Simulation summary

At the r2SCAN+U level, Li2NiAlCrO5 in R3m shows a net magnetic moment of 2.0 μB per formula unit.